{"compound": "MnScF7", "space_group": "P2_1", "method": "r²SCAN+U", "theoretical non-polar reference's band gap [eV]": 3.03}